Computed values

When orthorhombic Ge2N2O [Cmc2_1] (-2% uniaxial deformation along [010]) is calculated with HISS, the calculated band gap is 5.40 eV.
We ran hybrid DFT (HSE06) on triclinic NbBi3O7 [P-1] and found that its calculated band gap is 3.51 eV.